1. amorphous Te<sub>0.39</sub>Se<sub>0.38</sub>Sb<sub>0.23</sub>: r2SCAN+rVV10 (remark: a learned potential made the glass; this method failed its lab check; its conductivities tend to be low) Allen–Feldman (AF) thermal conductivity at T = 300 K 0.150 W/m-K, thermal diffusivity α at 300 K 0.123 mm²/s
2. an amorphous solid of 34.0% Si, 66.0% Te by atoms: r2SCAN+rVV10 (remark: a learned potential made the glass; this method failed its lab check; its conductivities tend to be low) Allen–Feldman (AF) thermal conductivity at T = 300 K 0.119 W/m-K, thermal diffusivity α at 300 K 0.111 mm²/s
3. amorphous Ga23La22Te55 oxide: r2SCAN+rVV10 (remark: a learned potential made the glass; this method failed its lab check; its conductivities tend to be low) Allen–Feldman (AF) thermal conductivity at T = 300 K 0.514 W/m-K, thermal diffusivity α at 300 K 0.248 mm²/s
4. amorphous Ge35Sb8Se57: r2SCAN+rVV10 (remark: a learned potential made the glass; this method failed its lab check; its conductivities tend to be low) Allen–Feldman (AF) thermal conductivity at T = 300 K 0.169 W/m-K, thermal diffusivity α at 300 K 0.123 mm²/s
5. amorphous In<sub>0.46</sub>Ga<sub>0.24</sub>Zn<sub>0.2</sub>Sn<sub>0.1</sub>O<sub>1.45</sub>: r2SCAN+rVV10 (remark: a learned potential made the glass; this method failed its lab check; its conductivities tend to be low) Allen–Feldman (AF) thermal conductivity at T = 300 K 0.776 W/m-K, thermal diffusivity α at 300 K 0.307 mm²/s
6. amorphous Ge35Sb14Se29Te22: r2SCAN+rVV10 (remark: a learned potential made the glass; this method failed its lab check; its conductivities tend to be low) Allen–Feldman (AF) thermal conductivity at T = 300 K 0.174 W/m-K, thermal diffusivity α at 300 K 0.128 mm²/s
7. amorphous aluminum lanthanum oxynitride (Al<sub>0.89</sub>La<sub>0.11</sub>O<sub>0.704</sub>N<sub>0.531</sub>): r2SCAN+rVV10 (remark: a learned potential made the glass; this method failed its lab check; its conductivities tend to be low) Allen–Feldman (AF) thermal conductivity at T = 300 K 1.20 W/m-K, thermal diffusivity α at 300 K 0.524 mm²/s
8. amorphous S<sub>0.85</sub>Se<sub>0.1</sub>As<sub>0.05</sub>: r2SCAN+rVV10 (remark: a learned potential made the glass; this method failed its lab check; its conductivities tend to be low) Allen–Feldman (AF) thermal conductivity at T = 300 K 0.142 W/m-K, thermal diffusivity α at 300 K 0.108 mm²/s
9. amorphous hafnium silicon oxynitride (Hf<sub>0.57</sub>Si<sub>0.43</sub>O<sub>1.66</sub>N<sub>0.226</sub>): r2SCAN+rVV10 (remark: a learned potential made the glass; this method failed its lab check; its conductivities tend to be low) Allen–Feldman (AF) thermal conductivity at T = 300 K 0.667 W/m-K, thermal diffusivity α at 300 K 0.298 mm²/s
10. amorphous Hf57Si35Sr8 oxide: r2SCAN+rVV10 (remark: a learned potential made the glass; this method failed its lab check; its conductivities tend to be low) Allen–Feldman (AF) thermal conductivity at T = 300 K 0.648 W/m-K, thermal diffusivity α at 300 K 0.292 mm²/s
11. amorphous Hf72Sr28 oxide: r2SCAN+rVV10 (remark: a learned potential made the glass; this method failed its lab check; its conductivities tend to be low) Allen–Feldman (AF) thermal conductivity at T = 300 K 0.721 W/m-K, thermal diffusivity α at 300 K 0.312 mm²/s
12. amorphous Nb<sub>0.4</sub>Hf<sub>0.3</sub>La<sub>0.2</sub>Ti<sub>0.1</sub>O<sub>2.1</sub>: r2SCAN+rVV10 (remark: a learned potential made the glass; this method failed its lab check; its conductivities tend to be low) Allen–Feldman (AF) thermal conductivity at T = 300 K 0.765 W/m-K, thermal diffusivity α at 300 K 0.330 mm²/s